Simulation summary

| Compound | Symmetry | Case | Theory | m*_DOS (holes, G0W0) [m0] |
|---|---|---|---|---|
| α-germanium telluride | R3m | start: r²SCAN, carriers: holes | G₀W₀@r2SCAN, with spin-orbit coupling where it matters, at 300 K | 0.81 |